First-principles data

| Formula | Symmetry | System | Functional | Remark | Result | observed |
|---|---|---|---|---|---|---|
| a-Fe<sub>77</sub>B<sub>14</sub>P<sub>9</sub> | - | - | r²SCAN | a learned potential made the glass | phonon heat capacity C<sub>v</sub>(500 K) in the harmonic approximation 0.497 kJ/(kg K); phonon heat capacity C<sub>v</sub>(600 K) in the harmonic approximation 0.505 kJ/(kg K) | - |
| BaOsFeO<sub>6</sub>(11-20) surface | P312, #149 | 7.6 Å slab | vdW-DF-C09 | - | N(E) within ~0.2 eV of E<sub>F</sub> 0.409 states/eV per atom; spin polarisation in the vicinity of the Fermi level 9.75 %; maximum local spin moment 3.829 μ_B | - |
| Ti<sub>2</sub>MoZn | Fm-3m, #225 | - | r²SCAN | - | absorptive part of the interband relative permittivity at 0.5 eV 33; absorptive part of the interband relative permittivity at 0.75 eV 24; absorptive part of the interband relative permittivity at 1 eV 40; absorptive part of the interband relative permittivity at 1.25 eV 59; absorptive part of the interband relative permittivity at 1.5 eV 46; absorptive part of the interband relative permittivity at 2 eV 20 | - |
| Na<sub>3</sub>MgIn<sub>3</sub>Br<sub>8</sub> | R-3m, #166 | - | r2SCAN+rVV10 shifted to the HSE06 gap | - | ordinary refractive index at 589 nm 2.02; c-axis refractive index at 589 nm 2.12 | - |
| Co<sub>2</sub>FeAl | Fm-3m, #225 | +1.5% uniaxial deformation along [111], cell otherwise fixed | GGA-PBEsol | without LO-TO splitting | ω<sub>max</sub>(Γ) 357 cm^-1 | - |
| AgSO<sub>4</sub> | P-1, #2 | T/K = 300 | r²SCAN | - | third- to second-order force ratio F<sub>3</sub>/F<sub>2</sub> in percent at classical thermal displacements 14 | - |
| Zr2TeS3 | C2/m | - | HSE06+SOC | - | electrical conductivity divided by relaxation time (undoped, third-best conducting axis, 300 K) 0.00027 ×10¹⁸ per Ω m s; electrical conductivity divided by relaxation time (undoped, third-best conducting axis, 600 K) 0.021 ×10¹⁸ per Ω m s; electrical conductivity divided by relaxation time (undoped, third-best conducting axis, 900 K) 0.094 ×10¹⁸ per Ω m s | - |
| Li<sub>3</sub>Eu<sub>2</sub>NbN<sub>4</sub> | C2/c, #15 | - | r²SCAN | - | formation energy from the elements -1.03 eV per atom | - |
| HfTeO<sub>5</sub> | C2/c, #15 | T/K = 600 | r²SCAN | - | a-axis lattice thermal conductivity of a single 100 nm grain 7.2 W/m-K; lattice thermal conductivity along the b axis within a single 100 nm grain 3.5 W/m-K; lattice thermal conductivity along the c axis within a single 100 nm grain 3.5 W/m-K | - |
| BaErB2O6 | R-3 | - | SevenNet-0 (machine-learned potential) | - | VRH shear modulus G 22.46 GPa; Young's modulus (Voigt–Reuss–Hill average) 60.34 GPa; elastic stiffness coefficient c<sub>11</sub> 129.1 GPa; elastic stiffness coefficient c<sub>12</sub> 59.06 GPa; elastic stiffness coefficient c<sub>13</sub> 48.76 GPa; elastic stiffness coefficient c<sub>33</sub> 60.79 GPa | - |
| Ni<sub>4</sub>AuIn | C2/m, #12 | at p = 7.5 GPa | CHGNet 0.3.0 (machine-learned potential) | - | volume per atom 13.0 Å³ per atom | - |
| Sr3YbRhO6 | R-3c | at 300 K | r²SCAN | - | third- to second-order force ratio F<sub>3</sub>/F<sub>2</sub> in percent at classical thermal displacements 14; percent 4-phonon contribution to τ⁻¹ of heat-carrying phonons 4; Wigner coherence term as a percentage of total κ<sub>L</sub> 7 | - |
| SrCaGa<sub>4</sub>O<sub>8</sub> | Imm2, #44 | neutral fluorine interstitial (F<sub>i</sub>), pure-element reservoirs, 28-atom supercell | PBEsol+D3(BJ) | doubtful: it includes the strain energy of another functional's geometry | formation enthalpy -1.06 eV | - |
| Sr<sub>2</sub>CaBi<sub>2</sub> | Ibam, #72 | - | r2SCAN+rVV10 | - | number of 6s electrons per bismuth atom in filled states 1.8; mean energy of the filled bismuth 6s states measured from the valence band edge -9.75 eV; number of 6p electrons per bismuth atom in filled states 4.9; mean energy of the filled bismuth 6p states measured from the valence band edge -1.15 eV | - |
| L12 Mn<sub>3</sub>Ge | Pm-3m, #221 | under uniaxial strain of -1.2% in the [001] direction | r²SCAN | - | net magnetization 2.34 μB/atom | unstrained Mn3Ge (D0_22, I4/mmm): saturation moment per atom 0.23 μB (298 K, composition Mn3.4Ge) |
| CaYCu<sub>4</sub> | Immm, #71 | - | r²SCAN | - | ε′(633 nm) -11; imaginary part of the dielectric constant at a wavelength of 633 nm 10 | - |